{"compound": "aluminum metaphosphate", "space_group": "P-3c1", "measured": "AlP3O9 (tetragonal): density = 2.779 g/cm³ (298 K)", "method": "r2SCAN", "hull distance [meV per atom]": 5, "crystal binding energy relative to isolated atoms [eV/atom]": 5.57, "mass per unit volume [g cm⁻³]": 2.73}
{"compound": "Ni4P6Sr", "space_group": "C2/c", "method": "r2SCAN", "hull distance [meV per atom]": 82, "crystal binding energy relative to isolated atoms [eV/atom]": 4.27, "mass per unit volume [g cm⁻³]": 5.19}
{"compound": "C2H8N6O2", "space_group": "Pna2_1", "method": "r2SCAN+rVV10", "hull distance [meV per atom]": 208, "crystal binding energy relative to isolated atoms [eV/atom]": 4.12, "mass per unit volume [g cm⁻³]": 1.67}
{"compound": "B3O10YYb4", "space_group": "Cm", "method": "r2SCAN", "hull distance [meV per atom]": 51, "crystal binding energy relative to isolated atoms [eV/atom]": 6.44, "mass per unit volume [g cm⁻³]": 7.17, "formation enthalpy with spin-orbit coupling [eV/atom]": -3.133}
{"compound": "Cl8HPu2", "space_group": "P-1", "method": "r2SCAN+rVV10", "hull distance [meV per atom]": 24, "crystal binding energy relative to isolated atoms [eV/atom]": 3.82, "mass per unit volume [g cm⁻³]": 4.67, "formation enthalpy with spin-orbit coupling [eV/atom]": -1.984}
{"compound": "Cr2Na2Se6Sn", "space_group": "C2/m", "method": "r2SCAN", "hull distance [meV per atom]": 0.0, "crystal binding energy relative to isolated atoms [eV/atom]": 3.44, "mass per unit volume [g cm⁻³]": 4.76, "formation enthalpy with spin-orbit coupling [eV/atom]": -0.931}
{"compound": "CsKWF6", "space_group": "P-31c", "method": "r2SCAN+U", "hull distance [meV per atom]": 36, "mass per unit volume [g cm⁻³]": 3.80}
{"compound": "zinc chromate", "space_group": "P2_1/c", "method": "r2SCAN", "hull distance [meV per atom]": 27, "crystal binding energy relative to isolated atoms [eV/atom]": 4.47, "mass per unit volume [g cm⁻³]": 3.94}
{"compound": "CeKLi2Sb2", "space_group": "P-3m1", "method": "r2SCAN+rVV10", "hull distance [meV per atom]": 0.0, "crystal binding energy relative to isolated atoms [eV/atom]": 3.28, "mass per unit volume [g cm⁻³]": 4.26, "formation enthalpy with spin-orbit coupling [eV/atom]": -0.931}
{"compound": "La2Np2O9", "space_group": "P-1", "method": "r2SCAN+U", "hull distance [meV per atom]": 0.0, "mass per unit volume [g cm⁻³]": 7.77}
{"compound": "Br7SeTa3", "space_group": "P3m1", "method": "r2SCAN+rVV10", "hull distance [meV per atom]": 0.0, "crystal binding energy relative to isolated atoms [eV/atom]": 4.51, "mass per unit volume [g cm⁻³]": 6.95, "formation enthalpy with spin-orbit coupling [eV/atom]": -1.045}
{"compound": "C11H15N3O5", "space_group": "P2_1", "method": "r2SCAN+rVV10", "hull distance [meV per atom]": 264, "crystal binding energy relative to isolated atoms [eV/atom]": 4.67, "mass per unit volume [g cm⁻³]": 1.45}
{"compound": "CuScTe2", "space_group": "P-42_1m", "method": "r2SCAN+rVV10", "hull distance [meV per atom]": 57, "crystal binding energy relative to isolated atoms [eV/atom]": 4.21, "mass per unit volume [g cm⁻³]": 6.11, "formation enthalpy with spin-orbit coupling [eV/atom]": -0.859}
{"compound": "K3La3S8Sn", "space_group": "R-3m", "method": "r2SCAN+rVV10", "hull distance [meV per atom]": 65, "crystal binding energy relative to isolated atoms [eV/atom]": 4.72, "mass per unit volume [g cm⁻³]": 3.41, "formation enthalpy with spin-orbit coupling [eV/atom]": -1.818}
{"compound": "LiPrPtSn", "space_group": "F-43m", "method": "r2SCAN", "remark": "4f levels left out", "hull distance [meV per atom]": 0.0, "mass per unit volume [g cm⁻³]": 9.41, "formation enthalpy with spin-orbit coupling [eV/atom]": -0.899}
{"compound": "LiS3ScSr", "space_group": "P2_1/m", "method": "r2SCAN", "hull distance [meV per atom]": 64, "crystal binding energy relative to isolated atoms [eV/atom]": 4.82, "mass per unit volume [g cm⁻³]": 3.08}